DFT results

PBEsol run on MoRh [P2/m] finished: lowest optical phonon at the zone centre (negative if imaginary) = 120.2 cm⁻¹